First-principles data

[GGA-PBE] hexagonal In2Th (P6/mmm, no. 191): total magnetic moment per formula unit = 0.00 Bohr magnetons
[SCAN+rVV10] TiAu3Zn2 (P4/mmm) (remark: other calculations of this phase find no net moment): magnetic moment per formula unit = 0.94 μB
[GGA-PBEsol] rhombohedral Be2Ni7Y3 (R-3m, no. 166): magnetic moment per formula unit = 0.00 μB
[GGA-PBEsol] tetragonal Sc4Ge2C (I4/mmm, no. 139): total magnetic moment = 0.00 μB per formula unit
[HSE] Al4GeSiAs4 (R3m): total magnetization = 0.00 μB per formula unit
[r²SCAN] rhombohedral CrNiTe3 (R-3, no. 148): total spin moment = 4.09 μB/formula unit
[GGA-PBEsol] tetragonal VCuRbN2 (P-4m2, no. 115) (remark: another spin order may be lower): magnetic moment per formula unit = 0.87 μB
[r²SCANh] trigonal LiNaGeF6 (P312, no. 149): total spin moment = 0.00 μB/formula unit
[r²SCAN] orthorhombic Rh2Y2Si (Immm, no. 71): net moment = 0.00 μB/formula unit
[r²SCAN] triclinic HfInNiS3 (P-1, no. 2): magnetic moment per formula unit = 1.00 μB
[r²SCANh] rhombohedral TiCuS2 (R3m, no. 160): net moment per formula unit = 0.00 μB
[r²SCAN] cubic Ir3CoRh4Mn4Si4 (P-43m, no. 215) (remark: another spin order may be lower): net moment = 20.01 μB/formula unit
[r²SCAN] orthorhombic GeNb2O6 (Pnma, no. 62): magnetic moment per formula unit = 0.00 μB
[revTPSS] tetragonal SrCs2F4 (I4/mmm, no. 139): total spin moment per formula unit = 0.00 μB
[LAK] trigonal ReMoTiS6 (P3m1, no. 156) (remark: another spin order may be lower): net moment per formula unit = 0.92 μB
[r²SCAN] Ra2PbTiO6 (P63/mmc): total magnetic moment per formula unit = 0.00 Bohr magnetons
[r²SCAN] Ba3Sr2BiCuTi5O18 (P3m1): total magnetic moment = 0.00 μB/formula unit
[GGA-PBEsol] Chevrel-phase Mo6NaSe8: total spin moment = 0.00 μB/formula unit
[r²SCAN] monoclinic Au3Pd7 (C2/m, no. 12) (remark: the magnetic order is undecided): total spin moment per formula unit = 1.15 μB
[r²SCAN] hexagonal Ga3Ir2NiTh3 (P-62m, no. 189): total magnetic moment = 0.00 μB/formula unit
[r²SCAN] rhombohedral tristrontium tungstate (R-3, no. 148): net magnetic moment = 0.00 μB per formula unit
[r²SCAN] InN (Pnnm): magnetic moment = 0.00 μB per formula unit
[r²SCAN+rVV10] Sc6CuSn2 (P-62m): total spin moment per formula unit = 4.60 μB
[GGA-PBEsol] tetragonal NiPt5 (P4/mmm, no. 123) (remark: doubtful): net moment = 1.01 μB/formula unit
[BEEF-vdW] PdNi7 (P-6m2): magnetic moment per formula unit = 4.71 μB
[r²SCAN] orthorhombic HgCu2SiSe3S (Pmn2_1, no. 31): total spin moment per formula unit = 0.00 μB
[r²SCAN] hexagonal GaZr4C2 (P6_3/mmc, no. 194): total magnetic moment = 0.00 μB per formula unit
[OFR2] ZrRhPdCo (Pmmm) (remark: another spin order may be lower): net magnetic moment = 1.54 μB per formula unit
[r²SCAN+rVV10] MgZnTe2 (I-42d): total spin moment = 0.00 μB per formula unit
[r²SCAN] monoclinic MoGa2BaS6 (Pc, no. 7): net moment per formula unit = 0.00 μB
[r²SCAN] ThMgAsN (R-3m): magnetic moment per formula unit = 0.00 μB
[HSE03] orthorhombic Ni2PdPtFe4 (Cmmm, no. 65) (remark: another spin order may be lower): magnetic moment = 14.64 μB per formula unit